At the DFT-r2SCAN level, a Ti_Zr center in glassy O66.67Si16.67Zr16.67 (mean of the sampled sites, ε_F = ε_VBM, elemental reference states ω-Ti and ω-Zr) (remark: the same calculation in HSE06 failed its lab check; a learned potential made the glass) shows a formation energy in charge state +1 of 1.20 eV, a formation energy in charge state 0 of 1.26 eV, a formation energy in charge state -1 of 5.10 eV and a formation energy in charge state -2 of 9.56 eV.

At the DFT-r2SCAN level, a Ta_Ti center in glassy O60Sr20Ti20 (site-averaged, E_F at the VBM, relative to bcc Ta and ω-Ti) (remark: the same calculation in HSE06 failed its lab check; a learned potential made the glass) shows a formation energy in charge state +1 of -1.61 eV, a formation energy in charge state 0 of 1.62 eV and a formation energy in charge state -1 of 5.05 eV.

At the DFT-r2SCAN level, a Re_Ge center in glassy Ge33.33O66.67 (averaged over sites, E_F = E_VBM, μ_Re from hcp Re and μ_Ge from elemental Ge) (remark: the same calculation in HSE06 failed its lab check; a learned potential made the glass) shows a formation energy in charge state +2 of -1.29 eV, a formation energy in charge state +1 of 0.06 eV, a formation energy in charge state 0 of 2.69 eV and a formation energy in charge state -1 of 6.12 eV.

At the CCSD(T) embedded in RPA+ level, a neutral O vacancy (on the site with bonds of Zr 2.13, Hf 2.13, Hf 2.25, Zr 2.26 Å) in HfZrO4 (ordered ferroelectric, charge 0) (remark: this method missed its lab check) shows a formation energy E_f for μ = ½E(isolated O2) of 6.84 eV.

According to DFT-r2SCAN, interstitial N in amorphous Al2SiO5 (mean over sites, Fermi level at the valence band's top, against N2 molecules) (remark: the same calculation in HSE06 failed its lab check; a learned potential made the glass) has a formation energy in charge state +1 of 2.69 eV, a formation energy in charge state 0 of 3.66 eV, a formation energy in charge state -1 of 5.75 eV and a formation energy in charge state -2 of 8.08 eV.

At the DFT-r2SCAN level, an As_Al center in glassy Al40O60 (average over sites, Fermi level at the valence band maximum, elemental references black arsenic and fcc aluminum) (remark: the same calculation in HSE06 failed its lab check; a learned potential made the glass) shows a formation energy in charge state +2 of 3.80 eV, a formation energy in charge state +1 of 5.32 eV, a formation energy in charge state 0 of 6.31 eV and a formation energy in charge state -1 of 10.00 eV.

At the DFT-HSE06 level, F on N's site in amorphous AlN (mean over sites, Fermi level at the valence band's top, against F2 molecules and N2 molecules) (remark: this method failed its lab check in oxides; a learned potential made the glass; the carrier often lies away from the defect) shows a formation energy in charge state +1 of -3.11 eV and a formation energy in charge state 0 of -0.93 eV.

According to DFT-r2SCAN, a Co_i center in glassy Al25Hf12.5O62.5 (Δμ_Co = 0 (fcc Co), ε_F = ε_VBM, site-averaged) (remark: the same calculation in HSE06 failed its lab check; a learned potential made the glass) has a formation energy in charge state +4 of -2.81 eV, a formation energy in charge state +3 of -3.37 eV, a formation energy in charge state +2 of -2.75 eV, a formation energy in charge state +1 of -0.39 eV and a formation energy in charge state 0 of 3.12 eV.